Computed values

With r2SCAN, we obtain for Ca₂Pd₃GaAl₄ (space group P4̄m2, tetragonal) a modulus of rigidity of 22.7 GPa, an E-modulus of 62.7 GPa, a ν of 0.38, a mass per unit volume of 5.03 g cm⁻³, a bulk modulus of elasticity of 85.4 GPa and an A^U of 0.25.

With r2SCAN with HSE06 band edges, we obtain for a S antisite on the As site in ZnAlAsS (space group R3m, rhombohedral) (in the growth regime where the defect forms most readily) a defect formation energy with E_F halfway between the VBM and CBM of 0.33 eV.

Calculations on SmCdGa (space group P6̄2m, hexagonal) with r2SCAN yield an ε′(633 nm) of 7.3 and an imaginary part of the relative permittivity at 633 nm of 25.

With r2SCAN, we obtain for Ba₄YRe₂O₁₂ (space group R3̄m, rhombohedral) a ρ × λ (worst axis) of 114 ×10⁻¹⁶ Ω m² and a degree of spin polarization of the current of 99 %.

With r2SCAN, we obtain for Ba₂Pd₃PtGa₄ (space group P4̄m2, tetragonal) an elastic tensor component C11 of 111 GPa, an elastic tensor component C12 of 52.1 GPa, an elastic tensor component C13 of 65.8 GPa, an elastic tensor component C33 of 90.0 GPa, an elastic tensor component C44 of 30.9 GPa and an elastic tensor component C66 of 0.8 GPa.

Calculations on Ba₂La₂NiTe₂O₁₂ (space group R3̄, rhombohedral) (calculated at 600 K) with r2SCAN+U yield a lattice heat conductivity of 1.6 W m-1 K-1, a lattice contribution to thermal conductivity in the isotopically pure limit of 1.6 W m-1 K-1, a κ_L at 100 nm grain size of 1.4 W m-1 K-1, a thermal diffusivity α (lattice only) of 0.57 mm²/s, a constant-volume volumetric heat capacity ρc_v of 2.83 MJ/(m³ K) and a heat-capacity-weighted phonon–phonon linewidth in per cent of frequency of 5.8.

With HSE06, we obtain for BSiSbN₄ (space group R3, rhombohedral) a volume per atom of 14.5 Å³/atom.

With r2SCAN+U, we obtain for Fe₂(SeO₃)₃ (space group P6₃/m, hexagonal) a nearest-neighbour Se–O distance of 1.69 Å and a nearest-neighbour Fe–O distance of 1.93 Å.

Calculations on P4̄m2 AlGaAs₂(001) [zincblende (100)] on an I4/mcm SrS₂(112) substrate with r2SCAN+rVV10 yield a work per unit area to separate the interface into two free surfaces of 0.89 J/m², a d_min (film–substrate) of 2.30 Å and a dipole-induced potential shift at the interface of 1.38 eV.

Calculations on In on Cd's site in chalcopyrite CdSnP2 (space group I-42d) (in the growth that favours it most) with r2SCAN+rVV10 with HSE06 band edges (remark: further charges may be stable) yield a defect formation energy with E_F halfway between the VBM and CBM of -0.04 eV.

With r2SCAN, we obtain for CeIrAlH2 (space group P63/mmc) a density of states at the Fermi level with spin-orbit coupling of 0.45 per eV per atom.

Calculations on Li2CaNiF6 (space group R3) with r2SCAN+U shifted to the HSE06 gap yield an optical absorption edge at 1 μm⁻¹ (direct transitions only) of 6.66 eV, a calculated blueshift of the absorption onset from the bandgap of 0.06 eV, an optical absorption edge at 10 μm⁻¹ (direct transitions only) of 8.19 eV, a direct absorption coefficient at 589 nm of 0.00 per μm and a limiting efficiency of a 0.5-micrometre-thick solar cell based on the direct absorption spectrum of 0.0 %.

With r2SCAN+rVV10, we obtain for R3̄m KLaO₂(0001) on a P6₃/m Si₃N₄(0001) substrate a work per unit area to separate the interface into two free surfaces of 1.52 J/m², a d_min (film–substrate) of 1.63 Å and a dipole-induced potential shift at the interface of -5.02 eV.

Calculations on the Sb self-interstitial in ordered GaSb₀.₁₂₅As₀.₈₇₅ (space group F4̄3m, cubic) (in the growth regime where the defect forms most readily) with r2SCAN with HSE06 band edges yield an E_form at the VBM (q = +1) of 3.82 eV and an E_form at the VBM (q = 0) of 3.83 eV.

With r2SCAN+rVV10 with HSE06 band edges, we obtain for Fm3̄m Li₂Te(110) on Fm3̄m Na₂Te(110), coincidence cell 3 a valence-band offset (Li₂Te minus Na₂Te) of 0.0569 eV and a conduction-band offset (Li₂Te minus Na₂Te) of 0.257 eV.

With r2SCAN, we obtain for Sn substituting for Si at the MoSi₂(001)/Si(110) interface (1.59·10¹⁴ at./cm²) (remark: an idealized interface; this method failed its lab check) a Φ_Bn of 0.47 eV and a Schottky barrier height to p-type material, φ_Bp of 0.31 eV.

Calculations on Ta₇Mn₆ (space group R3̄m, rhombohedral) with r2SCAN yield an average QTAIM charge of Ta of 0.34 e and an average QTAIM charge of Mn of -0.39 e.

Calculations on NiAs-type MgSe (+3% (0001) biaxial strain) with WC yield a strain energy of 15.73 meV atom⁻¹ and a half-trace of the in-plane stress tensor (compression negative) of 3.979 GPa.

With r2SCAN+U+rVV10, we obtain for V₂O₃(OH)₂ (space group C2/m, monoclinic) a lattice vibrational free energy at 50 K of 123 meV atom⁻¹, a lattice vibrational free energy at 100 K of 122 meV atom⁻¹, a lattice vibrational free energy at 200 K of 116 meV atom⁻¹, a lattice vibrational free energy at 298 K of 105 meV atom⁻¹, a lattice vibrational free energy at 600 K of 42 meV atom⁻¹ and a lattice vibrational free energy at 1000 K of -90 meV atom⁻¹.

Calculations on TlCdPaBr₆ (space group P3̄1c, trigonal) with r2SCAN+rVV10 yield a per-atom electron population of the occupied Tl(6s) states of 2.0, a centre of gravity of the occupied Tl 6s states with respect to the top of the valence band of -5.51 eV, a per-atom electron population of the occupied Tl(6p) states of 0.8, a per-atom electron population of the occupied Cd(4d) states of 10, a centre of gravity of the occupied Cd 4d states with respect to the top of the valence band of -9.29 eV and a per-atom electron population of the occupied Pa(6d) states of 2.2.

Calculations on RbK₂HoV₂O₈ (space group P3̄m1, trigonal) with r2SCAN yield an n-type DOS effective mass of 2.7 m₀, an effective density of states in the conduction band at 300 K of 1.1e+20 per cm³, an energy of the next conduction band above the lowest one of 0.00 eV, an effective mass of a hole (m*_h) of 3.5 m₀, a valence band DOS mass of 9.9 m₀ and a N_v at 300 K of 7.9e+20 per cm³.

With HSE06+BSE, we obtain for CaO₃ (space group Aea2, orthorhombic) (+0.5% (001) biaxial strain) an E_b (lowest direct exciton) of 2.373 eV.

Calculations on the (10-10) surface of Mo2Zn3Ga (space group P63/mmc) (another cut) with r2SCAN yield a surface energy γ of 2.02 J/m².

Calculations on IrMn (space group P4/mmm) (+1.2% shear strain between [110] and [001]) with MACE-MPA-0 (machine-learned potential) yield a strain energy of 0.996 meV atom⁻¹ and a shear stress of 1.947 GPa.

With HSE06, we obtain for AlNSCl₃ (space group P2₁/c, monoclinic) a calculated direct band gap of 3.62 eV and a calculated SOC-corrected band gap of 3.56 eV.

Calculations on Tl₂SiS₃ (space group P1̄, triclinic) with r2SCAN+rVV10 and r2SCAN yield a Fröhlich coupling constant α for electrons of 2.15, an E_b (electron polaron) of 42 meV, an electron effective mass including polaronic renormalisation of 0.80 m₀ and an average ħω_LO of 19 meV.

With r2SCAN+SOC, we obtain for holes in the valence band of LaTa₃O₉ (space group P2₁/m, monoclinic) a Seebeck coefficient α for a doping density of 1e+18/cm³ at 900 K of 868 uV/K, a Seebeck coefficient α for a doping density of 1e+19/cm³ at 900 K of 669 uV/K, a Seebeck coefficient α for a doping density of 1e+20/cm³ at 900 K of 471 uV/K and a Seebeck coefficient α for a doping density of 1e+21/cm³ at 900 K of 274 uV/K.

Calculations on La₃ZnSi₃ (001) (space group Cmcm, orthorhombic) with r2SCAN yield a surface energy γ of 0.72 J/m².

Calculations on SrTeO₄ (space group Pbcn, orthorhombic) with r2SCAN yield a lattice vibrational free energy at 50 K of 67 meV atom⁻¹, a lattice vibrational free energy at 100 K of 65 meV atom⁻¹, a lattice vibrational free energy at 200 K of 54 meV atom⁻¹, a lattice vibrational free energy at 298 K of 36 meV atom⁻¹, a lattice vibrational free energy at 600 K of -55 meV atom⁻¹ and a lattice vibrational free energy at 1000 K of -230 meV atom⁻¹.

With TM, we obtain for ordered In₀.₈Al₀.₂As₀.₂Sb₀.₈ (space group R3m, rhombohedral) a formation energy from the elements of -0.05 eV atom⁻¹.

Calculations on fergusonite SmNbO₄ (calculated at 300 K) with r2SCAN yield a median free path ℓ of the phonons that carry heat of 15 nm, a median group velocity of heat-carrying phonons of 2.9 km s⁻¹ and a median lifetime of heat-carrying phonons of 4.5 ps.

With r2SCAN, we obtain for Hf₁₀NiSnSb₄ (space group I422, tetragonal) an intensity reflection coefficient at 450 nm of 40 %, an intensity reflection coefficient at 550 nm of 46 %, an intensity reflection coefficient at 633 nm of 52 % and an intensity reflection coefficient at 650 nm of 54 %.